First-principles data

We ran r2SCAN+U on Fe2LaSr3O8 [Amm2, #38] and found that its total magnetic moment per atom is 0.00 Bohr magnetons per atom.
We ran r2SCAN+U on CoNiMg6O8 [P4/mmm, #123] and found that its formation energy relative to the convex hull is 0.0 meV atom⁻¹ and its volumetric mass density is 4.37 g/cm3.